{"formula": "Cs₄Ru₂OCl₁₀", "sg": "No. 61", "xc": "r²SCAN+rVV10", "minimum ruthenium–oxygen bond distance d_min [Å]": 1.78, "minimum ruthenium–chlorine bond distance d_min [Å]": 2.36, "minimum cesium–chlorine bond distance d_min [Å]": 3.44}
{"formula": "NH6AsO4", "sg": "I-42d", "xc": "r²SCAN", "minimum nitrogen–hydrogen bond distance d_min [Å]": 1.03, "minimum hydrogen–oxygen bond distance d_min [Å]": 1.20, "minimum arsenic–oxygen bond distance d_min [Å]": 1.69}
{"formula": "Bi₂FeTiO₆", "sg": "No. 15", "xc": "r²SCAN+U", "minimum titanium–oxygen bond distance d_min [Å]": 1.95, "minimum iron–oxygen bond distance d_min [Å]": 2.08, "minimum bismuth–oxygen bond distance d_min [Å]": 2.20}
{"formula": "Na3YU2Se6", "sg": "C2/m", "xc": "r²SCAN+rVV10", "minimum yttrium–selenium bond distance d_min [Å]": 2.88, "minimum uranium–selenium bond distance d_min [Å]": 2.94, "minimum sodium–selenium bond distance d_min [Å]": 3.00}
{"formula": "LiMn₃S₆", "sg": "No. 12", "xc": "r²SCAN", "minimum manganese–sulfur bond distance d_min [Å]": 2.33, "minimum lithium–sulfur bond distance d_min [Å]": 2.54}
{"formula": "Sr₅Ag₂O₈", "sg": "No. 139", "xc": "r²SCAN", "minimum silver–oxygen bond distance d_min [Å]": 2.02, "minimum strontium–oxygen bond distance d_min [Å]": 2.53}
{"formula": "LaRh₂Al₅", "sg": "No. 71", "xc": "r²SCAN", "minimum rhodium–aluminum bond distance d_min [Å]": 2.35, "minimum lanthanum–rhodium bond distance d_min [Å]": 3.30}
{"formula": "AcTaS4", "sg": "I41/amd", "xc": "r²SCAN+rVV10", "minimum tantalum–sulfur bond distance d_min [Å]": 2.26, "minimum actinium–sulfur bond distance d_min [Å]": 3.04}
{"formula": "Na₅NbS₄Cl₂", "sg": "No. 38", "xc": "r²SCAN+rVV10", "minimum niobium–sulfur bond distance d_min [Å]": 2.28, "minimum sodium–chlorine bond distance d_min [Å]": 2.62}
{"formula": "La₂NiPd₃Al₂", "sg": "No. 156", "xc": "r²SCAN", "minimum nickel–aluminum bond distance d_min [Å]": 2.55, "minimum palladium–aluminum bond distance d_min [Å]": 2.59, "minimum lanthanum–nickel bond distance d_min [Å]": 2.90, "minimum lanthanum–palladium bond distance d_min [Å]": 2.97}
{"formula": "Zn₄MnS₅", "sg": "No. 156", "xc": "r²SCAN", "minimum zinc–sulfur bond distance d_min [Å]": 2.34, "minimum manganese–sulfur bond distance d_min [Å]": 2.38}
{"formula": "CaSn₂P₂", "sg": "No. 166", "xc": "r²SCAN+rVV10", "minimum tin–phosphorus bond distance d_min [Å]": 2.69, "minimum calcium–phosphorus bond distance d_min [Å]": 2.94}